DFT results

Mg1 Sr1 Zn1 [P4/nmm, tetragonal]; r²SCAN; formation energy -0.17 eV/atom
Mg2 Pb1 Se3 [C2/m, monoclinic]; DFT-LDA; calculated band-gap energy 0.81 eV